HfMnAs (No. 62)
functional: r²SCAN+rVV10
conventional cell volume: 189.0 Å³
number of formula units Z: 4
volume per atom: 15.75 Å³

Ba2ThMg2Bi4 (No. 12)
functional: r²SCAN+rVV10
unit cell volume (Z = 2): 630.5 Å³